Simulation summary

SevenNet-0+D3(BJ) (machine-learned potential) predicts that BaSrZr2O6 (barium strontium zirconium oxide) (space group P4/mmm, no. 123) has a unit cell volume of 148.6 Å³ and a number of formula units Z of 1.
DFT (r2SCAN) gives VMo2B2 (vanadium molybdenum boride) (space group P4/mbm, no. 127) a unit cell volume of 107.9 Å³ and a number of atoms in the cell of 10.